Simulation summary

Formula, Space group, Method, Result
Ca2Pd4Sn3As, P-4m2, r2SCAN, elastic constant (C11) 95.7 GPa; elastic constant (C12) 72.6 GPa; elastic constant (C13) 85.9 GPa; elastic constant (C33) 116 GPa; elastic constant (C44) 8.0 GPa; elastic constant (C66) 14.0 GPa
MnCo₅MgO₁₂, P1, r2SCAN+U+rVV10, elastic constant (C44) 19.8 GPa; elastic constant (C55) 20.9 GPa; elastic constant (C66) 129 GPa; elastic constant (C14) -0.1 GPa; elastic constant (C15) -3.0 GPa; elastic constant (C16) -0.5 GPa